DFT results

HSE06 gives Ba2CaSnTe4 (Cm, no. 8) a total magnetization of 0.00 μB per formula unit.
r²SCAN predicts that Ba2NiAs2 (Cmce) has a net magnetic moment of 0.00 μB/formula unit.
r²SCAN gives Sc2CoNi3Si4 (P-4m2, no. 115) a total magnetic moment per formula unit of 1.23 μB.
r²SCAN+U predicts that TlVF3 (P63/mmc) has a magnetic moment of 0.00 μB per formula unit.
WC gives Co4Ga3Ge (P4/mmm, no. 123) a total spin moment of 1.39 μB/formula unit.
HSE06 predicts that LaFe2BiO6 (R32, no. 155) (remark: another spin order may be lower) has a net moment per formula unit of 10.00 μB.
r²SCAN+rVV10 gives BaCaTe2S6 (R3, no. 146) a total magnetic moment of 0.00 μB per formula unit.
r²SCAN gives PtBe2 (P6222) a net moment of 0.00 μB/formula unit.
r²SCAN+rVV10 predicts that PtGeTe (P213) has a net moment of 0.00 μB/formula unit.
OFR2 predicts that B2 CoSi has a total magnetization of 0.71 μB per formula unit.
PBEsol predicts that Sc2CuGa (Fm-3m, no. 225) has a total magnetic moment of 0.00 μB/formula unit.
r²SCAN predicts that La4CoSb (P2_1/m, no. 11) has a magnetic moment per formula unit of 0.00 μB.
PBEsol predicts that CoCu (P-3m1, no. 164) (remark: other calculations of this phase find no net moment) has a net magnetic moment of 1.60 μB per formula unit.
HSE06 gives MnFe2MgN (P4/mmm) (remark: another spin order may be lower) a total spin moment of 8.44 μB/formula unit.
r²SCAN gives Ta2MnNi6Ga3 (I4/mmm) (remark: the magnetic order is undecided) a total magnetic moment of 4.63 μB/formula unit.
LDA (VWN) gives TaRuAgCo (Pmmm, no. 47) (remark: another spin order may be lower) a total spin moment of 0.67 μB/formula unit.
r²SCAN gives Sm5Pt2Pb (I4/mcm) (remark: 4f moments left out) a magnetic moment of 0.60 μB/formula unit.
r²SCAN gives Ca3BN3 (P4/mmm, no. 123) a magnetic moment of 0.00 μB/formula unit.
PBE predicts that Fe2CoPd (R3m, no. 160) (remark: another spin order may be lower) has a net moment per formula unit of 7.50 μB.
r²SCAN predicts that Pb2MgWO6 (Fm-3m, no. 225) has a net magnetic moment of 0.00 μB per formula unit.
PBE gives TiPtGa (P6_3/mmc, no. 194) a net moment of 0.00 μB/formula unit.
r²SCAN predicts that Li2MgAl2S5 (P2_1, no. 4) has a net moment per formula unit of 0.00 μB.
r²SCAN predicts that BaMoS3 (P2_1/m, no. 11) has a total magnetic moment per formula unit of 0.00 μB.
HSE06 predicts that Cs2AgVSe4 (Fddd, no. 70) has a total magnetic moment per formula unit of 0.00 μ_B.
r²SCAN gives Na2Pt3Ga (R-3m, no. 166) a total spin moment of 0.00 μB/formula unit.
PBE+U predicts that Pb2MnV6O18 (R3, no. 146) (remark: another spin order may be lower) has a total spin moment of 5.00 μB per formula unit.
r²SCAN+rVV10 gives MnAl2Po4 (I-42m, no. 121) a net magnetic moment of 0.00 μB/formula unit.
r²SCAN gives Ba8Y4Cu12O25 (Pmmm, no. 47) a total magnetization of 0.00 μB per formula unit.
PBE predicts that CaYbTe2 (Pnma, no. 62) has a total magnetization of 0.00 μB per formula unit.
r²SCAN+rVV10 predicts that Cs2Rb2OBr2 (I4/mmm, no. 139) has a total magnetic moment per formula unit of 0.00 μ_B.
r²SCAN+U gives SmVO4 (P2_1/c, no. 14) (remark: 4f moments left out) a total magnetization of 0.00 μB per formula unit.
r²SCAN predicts that Sc2CuGa3 (P3m1, no. 156) has a magnetic moment per formula unit of 0.00 μB.